DFT results

Q: What does r²SCAN+D3(BJ) give for monoclinic CaThI$_6$ (C2/m, No. 12)?
A: The average volume per atom is 44.7 Å³/atom.

Task: estimate the HSE06 result for nitrogen at the sulfur position in triclinic AgBiP$_2$S$_6$ (P$\bar{1}$, No. 2) (2i position, fractional coordinates 0.32, 0.3, 0.03) (remark: further charges may be stable).
Answer: E(1-/0) - E$_{VBM}$ 0.05 eV and E$_{CBM}$ - E(1-/0) 1.86 eV

Task: estimate the HSE06 result for triclinic CoFe(PO$_4$)$_2$ (P1, No. 1).
Answer: calculated smallest direct band-gap energy E$_g$,dir 1.79 eV

Task: estimate the r²SCAN result for Sr2CaSiO (P4/mmm).
Answer: d$_{NN}$(Ca–O) 2.39 angstrom, d$_{NN}$(Sr–O) 2.50 angstrom and d$_{NN}$(Sr–Si) 3.46 angstrom